According to r2SCAN meta-GGA, CaIn<sub>2</sub>TiO<sub>6</sub> (space group R3) has an ab-plane hole mass of 4.9 m_e and a hole effective mass along the c axis of 6.9 m_e.
According to r2SCAN+rVV10, RbPH (space group P1) has a hole effective mass at 16° from the a axis of 1.3 m_e, a hole effective mass at 12° from [10−1] of 3.6 m_e and a m<sub>h</sub>* (4° from b*) of 8.0 m_e.
According to r2SCAN meta-GGA, AgGa<sub>5</sub>S<sub>8</sub> (space group P-42m) has an ab-plane hole mass of 0.83 m_e.
At the r2SCAN+rVV10 level, Rb<sub>2</sub>K<sub>3</sub>TlBr<sub>6</sub> (space group C2/m) shows a hole effective mass m<sub>h</sub>* at 14° from [001] of 1.9 m_e, a hole effective mass at 14° from the normal to the bc plane of 4.6 m_e and a hole eff. mass (b direction) of 6.9 m_e.
At the r2SCAN meta-GGA level, K2PuO4(O2) (space group C2/m) shows a hole effective mass along the c axis of 1.1 m_e and a hole eff. mass (b direction) of 28 m_e.
At the r2SCAN+rVV10 level, Rb<sub>2</sub>InBr<sub>5</sub> (space group I4mm) shows an ab-plane hole mass of 1.8 m_e and a hole effective mass along the c axis of 3.9 m_e.
According to r2SCAN meta-GGA, Na<sub>4</sub>CuPt<sub>3</sub>O<sub>8</sub> (space group C2/m) has a hole eff. mass (b direction) of 3.4 m_e, a hole effective mass perpendicular to the bc plane of 3.6 m_e and a hole effective mass along the c axis of 8.2 m_e.
According to r2SCAN+rVV10, Sr2PrPaBi4 (space group P2/m) has a hole effective mass at 11° from [101] of 0.19 m_e, a hole eff. mass (b direction) of 0.40 m_e and a hole effective mass at 10° from [10−1] of 2.2 m_e.